r2SCAN predicts that Al5CuCo (R3m) (remark: another spin order may be lower) has a M_tot per f.u. of 0.89 Bohr magnetons.